DFT results

Q: What does r2SCAN+rVV10 give for La2MgCBi [P4/mmm]?
A: The magnitude of the Mg quadrupole coupling constant is 23.3 MHz, the highest zero-field quadrupole resonance frequency of the Mg nuclei is 7.00 MHz, the main component Vzz of the EFG tensor at C is 2.24 ×10²¹ V/m², the (Vxx − Vyy)/Vzz at the C site is 0.00, the main component Vzz of the EFG tensor at Bi is -29.9 ×10²¹ V/m² and the (Vxx − Vyy)/Vzz at the Bi site is 0.00.

Q: What does DFT (r2SCAN) give for orthorhombic AlAu₆Ba₂Ge [Immm, orthorhombic]?
A: The magnitude of the Al quadrupole coupling constant is 5.47 MHz, the highest zero-field quadrupole resonance frequency of the Al nuclei is 1.56 MHz, the main component Vzz of the EFG tensor at Ge is -3.48 ×10²¹ V/m², the magnitude of the Ge quadrupole coupling constant is 16.5 MHz and the highest zero-field quadrupole resonance frequency of the Ge nuclei is 2.73 MHz.